DFT results

Formula & Space group & Functional & Remark & Result \\
\hline
F-43m CdSe(110) on Fm-3m K2S(110) & - & r²SCAN+rVV10 with HSE06 band edges & - & valence offset (film less substrate) 0.50 eV; conduction offset (film less substrate) -1.47 eV \\
EuIn$_2$Se$_2$S$_2$ & No. 66 & r²SCAN+rVV10 & - & volume 26 Å³/atom \\
Y$_3$InO & No. 40 & r²SCAN+rVV10 & - & nearest neighbours (Y–O) 2.16 Å; nearest neighbours (Y–In) 3.22 Å \\
NiGeSb & No. 61 & r²SCAN+rVV10, for the best-conducting or the mean polarisation & above a zero of ε1 at 0.26 eV that is too damped to count & energy of the lowest plasmon for the best-conducting or the mean polarisation 17.64 eV \\